First-principles data

trigonal Ga2B2P3Sb (space group P3m1)
functional: r2SCAN meta-GGA
unit cell volume (8 atoms): 142.1 Å³

tetragonal CsAg5Te3 (space group P42/mnm)
functional: r2SCAN0
unit cell volume: 1015 Å³
number of atoms in the cell: 36

9R Li (space group R-3m)
functional: DFT (PBEsol)
unit cell volume (hexagonal axes, 9 atoms): 180.5 Å³
volume per atom: 20.06 Å³

rhombohedral LiSbTiSnO6 (space group R3)
functional: DFT (PBE)
unit cell volume (hexagonal axes, Z = 3): 364.7 Å³

hexagonal La6RhZn2 (space group P-62m)
functional: r2SCAN meta-GGA
unit cell volume: 262.2 Å³
number of formula units Z: 1

orthorhombic Cr2TaWO8 (space group Cmmm)
functional: r2SCAN meta-GGA
unit cell volume: 256.8 Å³
number of formula units Z: 2
volume per atom: 10.70 Å³

cubic Zn4Si (space group Im-3m)
functional: r2SCAN meta-GGA
unit cell volume (10 atoms): 176.3 Å³

L12 TaRh3 (space group Pm-3m)
functional: sX-LDA
unit cell volume: 55.43 Å³
number of formula units Z: 1

tetragonal PtPd3Ni4 (space group I4/mmm)
functional: r2SCAN meta-GGA
unit cell volume: 207.2 Å³
number of formula units Z: 2
volume per atom: 12.95 Å³

monoclinic InGaS2Te (space group Cc)
functional: PET-OMat-S (machine-learned potential)
unit cell volume: 597.7 Å³
number of formula units Z: 4

Y3Al (space group Pm-3m)
functional: OFR2
unit cell volume: 106.5 Å³
number of formula units Z: 1

trigonal InGaN2 (space group P3m1)
functional: PET-OMat-S (machine-learned potential)
unit cell volume: 55.62 Å³
number of formula units Z: 1